Computed values

HSE12 predicts that MgSi2YZn (Pmmm) has a unit cell volume of 93.42 Å³ and a number of atoms in the cell of 5.
GFN1-xTB (tight binding) gives As3Ga2In (C2221) a cell volume of 580.5 Å³ and a number of formula units Z of 4.
DFT-PBE gives As5Ga4In2P (Pm) a unit cell volume of 301.5 Å³ and a number of formula units Z of 1.
DFT (r2SCAN) predicts that chalcopyrite As2GeMg has a conventional cell volume (Z = 4) of 394.4 Å³.
DFT-PBEsol predicts that La2Mg2NSb2 (I4/mmm) has a cell volume (14 atoms) of 327.6 Å³ and a volume per atom of 23.40 Å³.
PET-MAD-S 1.6+D3(BJ) (machine-learned potential) gives SiTi2 (P63/mmc) a volume of the unit cell (6 atoms) of 88.25 Å³.
PET-OMAD-S (machine-learned potential) gives Al3In2P5 (R3m) a volume of the unit cell (hexagonal axes) of 670.6 Å³ and a number of atoms in the cell of 30.
r²SCAN+D4 predicts that Cu2InMn (Fm-3m) has a conventional cell volume (16 atoms) of 232.0 Å³ and a volume per atom of 14.50 Å³.
r²SCAN+D4 gives C7H3F2As (P21/m) a unit cell volume (Z = 2) of 349.8 Å³.
DFT-PBEsol gives FeSeO4 (Cmcm) (remark: not the ground state) a unit cell volume (Z = 4) of 260.4 Å³ and a volume per atom of 10.85 Å³.
DFT-PBE gives Cu2MgSe4Si (P-3m1) a cell volume of 185.5 Å³ and a number of atoms in the cell of 8.
DFT (r2SCAN) predicts that CaGeSi (R3m) has a unit-cell volume (hexagonal axes, 9 atoms) of 208.3 Å³.
r²SCAN+rVV10 gives rock-salt VH (Fm-3m) a unit cell volume of 59.92 Å³ and a number of atoms in the cell of 8.
DFT (r2SCAN) predicts that C3N6Yb2 (R-3c) has a cell volume V (hexagonal axes, Z = 6) of 1020 Å³ and a volume per atom of 15.45 Å³.
r²SCAN+U gives CoFeMnO4 (Pnma) a unit cell volume of 301.8 Å³ and a number of formula units Z of 4.
DFT (r2SCAN) gives Dy2Se3 (Pnma) a unit-cell volume (20 atoms) of 488.0 Å³.
r²SCAN+rVV10 predicts that Hg3K2Te2 (C2/m) has a volume of the conventional unit cell (14 atoms) of 438.3 Å³.
DFT (r2SCAN) gives N3TaZr2 (I4/mmm) a cell volume (12 atoms) of 138.5 Å³ and a volume per atom of 11.54 Å³.
PET-OMat-S+D3(BJ) (machine-learned potential) gives Si2N2O (Cmc21) a unit cell volume of 237.5 Å³ and a number of formula units Z of 4.
DFT-PBE gives HfO4Zr (Pc) a unit cell volume (12 atoms) of 143.1 Å³.
DFT (r2SCAN) predicts that GaGe5HfMn6 (P6mm) has a unit cell volume (13 atoms) of 183.7 Å³ and a volume per atom of 14.13 Å³.
hybrid DFT (HSE06) gives Ba3Sn4Zn2 (C2/m) a unit cell volume of 593.3 Å³ and a number of atoms in the cell of 18.
DFT (LDA) gives AlAs2B (P-4m2) a volume of the unit cell (Z = 1) of 71.57 Å³.
DFT (LDA) predicts that CdSTe4Zn4 (I-4) has a conventional cell volume of 527.7 Å³, a number of formula units Z of 2 and a volume per atom of 26.39 Å³.
DFT (r2SCAN) gives S5Sc4Tb (P63/mmc) a cell volume V of 372.4 Å³, a number of formula units Z of 2 and a volume per atom of 18.62 Å³.
B3LYP predicts that luberoite (Pt5Se4) has a cell volume V of 354.2 Å³ and a number of formula units Z of 2.
EAM (force field) predicts that A15 Mo3Al (Pm-3n) has a cell volume V (8 atoms) of 131.8 Å³.
DFT (r2SCAN) predicts that rock-salt CaO (Fm-3m) has a unit cell volume of 110.2 Å³ and a number of formula units Z of 4.
PET-MAD-S 1.6+D3(BJ) (machine-learned potential) predicts that Cs2Tl2Cl3F3 (R3m) has a unit cell volume (hexagonal axes) of 811.3 Å³, a number of formula units Z of 3 and a volume per atom of 27.04 Å³.
MACE-MPA-0 (machine-learned potential) gives CN3RuW3 (Amm2) a conventional cell volume of 158.4 Å³ and a number of atoms in the cell of 16.
r²SCAN+rVV10 gives Rb2Hg2Bi (Immm) a conventional cell volume of 362.8 Å³ and a number of atoms in the cell of 10.
DFT-PBE gives Co6La2Mn (I41/amd) a cell volume V (36 atoms) of 551.2 Å³ and a volume per atom of 15.31 Å³.